First-principles data

Task: estimate the r²SCAN with HSE06 band edges result for F on O's site in cubic BaSnO3 (space group Pm-3m) (in the growth that favours it most) (remark: further charges may be stable).
Answer: defect formation energy of the +1 charge state for EF at the valence band edge -2.08 eV

Task: estimate the r²SCAN with HSE06 band edges result for the zirconium vacancy (VZr) in Sr₂Zr₇O₁₆ (space group #148) (18f site at (0.0, 0.37, 0.89), most favorable growth conditions for the defect).
Answer: defect formation energy of the -4 charge state for EF at the valence band edge 13.62 eV

Q: What does r²SCAN with HSE06 band edges give for substitutional fluorine on the sulfur site (FS) in silver copper sulfide (space group #62) (Δμ at the growth limit of lowest defect ΔHf)?
A: The defect formation energy of the +1 charge state for EF at the valence band edge is 1.01 eV and the defect formation energy of the -1 charge state for EF at the valence band edge is 2.31 eV.

Task: estimate the r²SCAN with HSE06 band edges result for a hydrogen interstitial (Hᵢ) in ordered Mg₀.₂₅Zn₀.₇₅O (space group #31) (Δμ at the growth limit of lowest defect ΔHf).
Answer: defect formation energy of the 0 charge state for EF at the valence band edge 2.24 eV and defect formation energy of the -1 charge state for EF at the valence band edge 5.71 eV

Q: What does r²SCAN with HSE06 band edges give for Ni on Al's site in Ag2Al2TeS3 (space group C2) (in the growth that favours it most) (remark: further charges may be stable)?
A: The defect formation energy of the 0 charge state for EF at the valence band edge is 1.33 eV, the defect formation energy of the -1 charge state for EF at the valence band edge is 2.38 eV and the defect formation energy of the -2 charge state for EF at the valence band edge is 5.10 eV.

Q: What does r²SCAN+rVV10 with HSE06 band edges give for substitutional potassium on the barium site (KBa) in BaB₂Se₄ (space group #66) (Δμ at the growth limit of lowest defect ΔHf) (remark: further charges may be stable)?
A: The defect formation energy of the 0 charge state for EF at the valence band edge is 0.93 eV and the defect formation energy of the -1 charge state for EF at the valence band edge is 1.20 eV.

Task: estimate the r²SCAN+rVV10 with HSE06 band edges result for the arsenic vacancy (VAs) in zinc-blende indium arsenide (Δμ at the growth limit of lowest defect ΔHf).
Answer: defect formation energy of the +1 charge state for EF at the valence band edge 1.54 eV, defect formation energy of the 0 charge state for EF at the valence band edge 1.97 eV and defect formation energy of the -1 charge state for EF at the valence band edge 2.79 eV

Q: What does r²SCAN+rVV10 with HSE06 band edges give for substitutional magnesium on the indium site (MgIn) in CdIn₂GeAs₄ (space group #121) (Δμ at the growth limit of lowest defect ΔHf)?
A: The defect formation energy of the 0 charge state for EF at the valence band edge is 0.70 eV and the defect formation energy of the -1 charge state for EF at the valence band edge is 0.72 eV.

Q: What does r²SCAN+rVV10 with HSE06 band edges give for F on Te's site in ZnBeTe2 (space group Pmn21) (site 2a at 0 0.1 0.38, in the growth that favours it most)?
A: The defect formation energy of the +1 charge state for EF at the valence band edge is 1.68 eV, the defect formation energy of the 0 charge state for EF at the valence band edge is 3.04 eV, the defect formation energy of the -1 charge state for EF at the valence band edge is 3.56 eV, the defect formation energy of the -2 charge state for EF at the valence band edge is 5.84 eV and the defect formation energy of the -3 charge state for EF at the valence band edge is 8.34 eV.

Task: estimate the r²SCAN with HSE06 band edges result for substitutional antimony on the tin site (SbSn) in Ruddlesden–Popper Ba₃Sn₂O₇ (Δμ at the growth limit of lowest defect ΔHf) (remark: further charges may be stable).
Answer: defect formation energy of the +1 charge state for EF at the valence band edge -3.04 eV

Task: estimate the r²SCAN+rVV10 with HSE06 band edges result for interstitial Pb in rock-salt PbTe (space group Fm-3m) (in the growth that favours it most).
Answer: defect formation energy of the +4 charge state for EF at the valence band edge 0.79 eV, defect formation energy of the +3 charge state for EF at the valence band edge 0.64 eV, defect formation energy of the +2 charge state for EF at the valence band edge 0.50 eV and defect formation energy of the 0 charge state for EF at the valence band edge 2.60 eV

Task: estimate the r²SCAN+rVV10 with HSE06 band edges result for Mg on Zn's site in Mg3ZnSe4 (space group P-43m) (in the growth that favours it most).
Answer: defect formation energy of the 0 charge state for EF at the valence band edge -0.08 eV

Task: estimate the r²SCAN with HSE06 band edges result for the zinc vacancy (VZn) in silver zinc phosphate (space group #14) (Δμ at the growth limit of lowest defect ΔHf) (remark: further charges may be stable).
Answer: defect formation energy of the -1 charge state for EF at the valence band edge 3.55 eV and defect formation energy of the -2 charge state for EF at the valence band edge 5.87 eV

Task: estimate the r²SCAN+rVV10 with HSE06 band edges result for substitutional tellurium on the iodine site (TeI) in Tc₃Se₄I (space group #14) (Δμ at the growth limit of lowest defect ΔHf).
Answer: defect formation energy of the +1 charge state for EF at the valence band edge 0.09 eV, defect formation energy of the 0 charge state for EF at the valence band edge 0.09 eV and defect formation energy of the -1 charge state for EF at the valence band edge 1.14 eV

Task: estimate the r²SCAN with HSE06 band edges result for substitutional carbon on the phosphorus site (CP) in ordered BeSiAs₀.₅P₁.₅ (space group #5) (Wyckoff position 2b at (0, 0.23, 0.5), most favourable chemical potential limit for the defect).
Answer: defect formation energy of the 0 charge state for EF at the valence band edge 2.33 eV and defect formation energy of the -1 charge state for EF at the valence band edge 2.39 eV

Task: estimate the r²SCAN with HSE06 band edges result for the chlorine vacancy (VCl) in uranyl chloride (space group #62) (chemical potential limit: equilibrium with host decomposition phases) (remark: further charges may be stable).
Answer: defect formation energy of the +1 charge state for EF at the valence band edge -1.27 eV and defect formation energy of the 0 charge state for EF at the valence band edge 1.19 eV